Simulation summary

Formula, Space group, Functional, Upper limit of the energy product [kJ/m³], net spin magnetization [T]
Zr₂TiCo₃, Imma, r²SCAN + spin-orbit coupling, 25, 0.36